Computed values

Ga7Cs (R-3m) was studied in r²SCAN with spin–orbit coupling (remark: The undoped crystal's own electrons and holes change the coefficient by 10 μV/K or more up to 10²⁰ per cm³ at 300 K, up to 10²⁰ at 600 K and up to 10²⁰ at 900 K, and the second set's often at heavier doping and lower temperature too. Those values, of which some even have their sign reversed, hang on the overlap, and on giving electrons and holes the same relaxation time. r2SCAN can close a real gap. HSE06 gives these bands no gap), where its intrinsic carrier density at 300 K equals 6.2e+20 cm⁻³, its intrinsic carrier density at 600 K equals 6.3e+20 cm⁻³ and its intrinsic carrier density at 900 K equals 6.6e+20 cm⁻³.